First-principles data

| compound | symmetry | functional | result |
|---|---|---|---|
| Ba1 In6 Zn1 | P4/mmm, #123 | PBEsol | volume of the unit cell (8 atoms) 214.9 Å³ |
| O4 Si1 Sn1 | C222₁, #20 | PBEsol | volume of the unit cell 392.0 Å³; number of formula units Z 4; volume per atom 16.33 Å³ |
| BeLiVO4 | I-4 | r2SCAN+D3(BJ) | volume of the unit cell 151.0 Å³; number of formula units Z 2; volume per atom 10.79 Å³ |
| USb2O6 | C2/m | r2SCAN+rVV10 | volume of the unit cell 264.1 Å³; number of formula units Z 2; volume per atom 14.67 Å³ |